Simulation summary

Mo3 Pt2 Rh2 (P-1, triclinic) by DFT-r2SCAN → states at Fermi level with spin-orbit coupling 0.78 per eV per atom
Sc2Ir5Si3 (Cmc21) by DFT-r2SCAN → states at Fermi level with spin-orbit coupling 0.22 per eV per atom, cohesive energy with spin-orbit coupling 6.34 eV/atom
B6 Ta2 V1 (P6/mmm, hexagonal) by DFT-r2SCAN → states at Fermi level with spin-orbit coupling 0.29 per eV per atom, cohesive energy with spin-orbit coupling 7.02 eV/atom
Sc4Pd3Sn (R-3m) by DFT-r2SCAN → states at Fermi level with spin-orbit coupling 0.65 per eV per atom
C1 Fe2 Sn2 Y2 (C2/m, monoclinic) by DFT-r2SCAN → states at Fermi level with spin-orbit coupling 0.33 per eV per atom
Cu2 Hf2 Sn1 (P4/mbm, tetragonal) by DFT-r2SCAN → states at Fermi level with spin-orbit coupling 0.30 per eV per atom
Sc6Fe2Ir (Immm) by DFT-r2SCAN → states at Fermi level with spin-orbit coupling 0.85 per eV per atom, cohesive energy with spin-orbit coupling 4.67 eV/atom
Ga3 Pd5 Pt2 (C2/m, monoclinic) by DFT-r2SCAN → states at Fermi level with spin-orbit coupling 0.29 per eV per atom